Computed values

Ni$_{8}$CuRhAl$_{10}$ (space group I4/mmm, no. 139); r²SCAN; volume of the unit cell (Z = 2): 480.2 Å³; volume per atom: 12.00 Å³
Cs$_{2}$LiAgTiTe$_{4}$ (space group P2, no. 3); PET-MAD-S 1.6 (machine-learned potential); volume of the unit cell: 327.5 Å³; number of formula units Z: 1
AgBiO2 (space group P21/m); r2SCAN+rVV10; volume of the unit cell: 134.1 Å³; number of formula units Z: 2
YGe$_{3}$O$_{6}$H$_{3}$ (space group R3m, no. 160); PBEsol; volume of the unit cell (hexagonal axes): 547.7 Å³; number of atoms in the cell: 39; volume per atom: 14.04 Å³
CsScO$_{2}$ (space group R$\bar{3}$m, no. 166); HISS; volume of the unit cell (hexagonal axes): 190.8 Å³; number of formula units Z: 3; volume per atom: 15.90 Å³
SrZn$_{3}$ (space group Pmmn, no. 59); r²SCAN; volume of the unit cell (8 atoms): 177.8 Å³; volume per atom: 22.23 Å³
AlGaSb$_{2}$O$_{8}$ (space group P2, no. 3); SevenNet-l3i5 (machine-learned potential); volume of the unit cell (12 atoms): 128.6 Å³
SrAuP (space group P6$_{3}$/mmc, no. 194); r²SCAN; volume of the unit cell (6 atoms): 139.4 Å³; volume per atom: 23.23 Å³
gallium orthoniobate (space group I$\bar{4}$, no. 82); PBEsol+U; volume of the unit cell: 300.1 Å³; number of atoms in the cell: 12; volume per atom: 25.01 Å³
Li$_{2}$CdSnS$_{4}$ (space group I$\bar{4}$2m, no. 121); r²SCAN; volume of the unit cell (Z = 2): 362.5 Å³; volume per atom: 22.66 Å³
VAuGa (space group P$\bar{6}$2m, no. 189); HSE06 (remark: not the ground state); volume of the unit cell: 151.1 Å³; number of formula units Z: 3; volume per atom: 16.79 Å³
ZrTaNb (space group P3m1, no. 156); WC; volume of the unit cell: 56.79 Å³; number of atoms in the cell: 3; volume per atom: 18.93 Å³